Simulation summary

MoIr₃Co₂ (P6̄m2) | PET-OMat-S (machine-learned potential) | modulus of rigidity (Hill average) 133.8 GPa | Hill Young's modulus EH 340.0 GPa | elastic modulus C11 451.4 GPa | elastic modulus C12 159.5 GPa | elastic modulus C13 140.5 GPa | elastic modulus C33 437.9 GPa